C₃₈H₁₂F₁₀N₄ in P1̄ was studied in r2SCAN+rVV10, where its mean Bader charge (C) equals 0.29 e, its mean Bader charge (H) equals 0.07 e, its mean Bader charge (N) equals -1.29 e and its mean Bader charge (F) equals -0.67 e. Within WC, Al₅Ga₃ in Cmmm is found to have a calculated band gap of 0.0 eV. Within r2SCAN, Ga₂NiLa₈ in C2/m is found to have an interband ε2 (0.5 eV) of 93, an interband ε2 (0.75 eV) of 60, an interband ε2 (1 eV) of 46, an interband ε2 (1.25 eV) of 42, an interband ε2 (1.5 eV) of 34 and an interband ε2 (2 eV) of 26. Within r2SCAN, ZnSbAs₂ in Cm (remark: doubtful) is found to have a mean Fermi velocity of 7.484 10⁵ m/s. Holes in HoBi2O4Br in P4/mmm was studied in r2SCAN + SOC, where its Seebeck coefficient at 600 K (doping 1e+18 per cm³) equals 689 μV/K, its Seebeck coefficient at 600 K (doping 1e+19 per cm³) equals 491 μV/K, its Seebeck coefficient at 600 K (doping 1e+20 per cm³) equals 298 μV/K and its Seebeck coefficient at 600 K (doping 1e+21 per cm³) equals 134 μV/K. Within r2SCAN, IrAcRa₂O₆ in C2/m is found to have a volume of 17 Å³ per atom. Within r2SCAN+rVV10, TlNa₆Br₈ in Fm3̄m is found to have a states at the Fermi level per eV per atom of its element (Tl 6s) of 0.58, a states at the Fermi level per eV per atom of its element (Tl 6p) of 0.001 and a states at the Fermi level per eV per atom of its element (Br 4p) of 0.13. Within PBEsol, CdLiNaO₂ in P3m1 ((112̄0) biaxial strain, ε = +3%) is found to have an energy relative to the unstrained cell of 7.924 meV/atom and a mean in-plane stress, positive in tension of 3.320 GPa. Within r2SCAN, Y₅Ge₂Bi in I4/mcm is found to have a calculated band gap of 0.0 eV. Zn₃B₇O₁₃F boracite (300 K) was studied in r2SCAN, where its cubic forces at classical thermal displacements percent of harmonic equals 11, its four phonon percent of heat carrying phonons scattering equals 12 and its tunnelling percent of conductivity equals 13. Within G₀W₀@r2SCAN (with r2SCAN's spin-orbit coupling added), Zn₂SrP₂ in P3̄m1 is found to have a calculated least direct gap by G0W0 with spin-orbit coupling of 1.90 eV and a calculated excess of the least direct gap over the band gap by G0W0 with spin-orbit coupling of 0.25 eV. Within r2SCAN+U, NaSr3MoO6 in C2/c is found to have an electrons per atom (filled shells, Mo 4d) of 3.5, a band centre from the valence band top (filled shells, Mo 4d) of -4.89 eV, an electrons per atom (filled shells, O 2p) of 5.2 and a band centre from the valence band top (filled shells, O 2p) of -3.30 eV. Sc₂SbAsO₆ in R3m was studied in r2SCAN+D3(BJ), where its energy of formation equals -2.6 eV per atom. Sn substituting for P (site 3 of 4) in In₂NP in P3m1 (doped with 25% tin) was studied in r2SCAN (remark: doubtful), where its net spin moment of the cell equals 0.181 μB and its largest spin moment on one atom equals 0.065 μB. Pd₈Mo₂V in C2/m was studied in r2SCAN, where its net moment equals 0.0 μB per atom. S substituting for O (site 3 of 3) in Y3BiO3 in P-1 (1 in 12) was studied in HSE06, where its calculated widest gap near the Fermi level equals 0.740 eV and its calculated gap between filled and empty levels equals 0.740 eV.